r2SCAN+U gives Li2Fe3(P2O7)2 (space group P21/c) an elastic modulus c46 of -11.9 GPa.
r²SCAN gives Ho2RhGe2 (space group C2/m) an elastic modulus c11 of 182 GPa, an elastic modulus c12 of 74.4 GPa, an elastic modulus c13 of 62.8 GPa, an elastic modulus c22 of 186 GPa, an elastic modulus c23 of 73.6 GPa and an elastic modulus c33 of 169 GPa.
r2SCAN+rVV10 gives GaGeAsSe (space group P3m1) an elastic modulus c11 of 118 GPa, an elastic modulus c12 of 26.9 GPa, an elastic modulus c13 of 14.3 GPa, an elastic modulus c33 of 26.2 GPa, an elastic modulus c44 of 10.8 GPa and an elastic modulus c14 of -6.1 GPa.
r²SCAN gives Sr2RuGa2 (space group C2/m) an elastic modulus c11 of 47.0 GPa, an elastic modulus c12 of 28.2 GPa, an elastic modulus c13 of 18.5 GPa, an elastic modulus c22 of 68.7 GPa, an elastic modulus c23 of 34.5 GPa and an elastic modulus c33 of 85.4 GPa.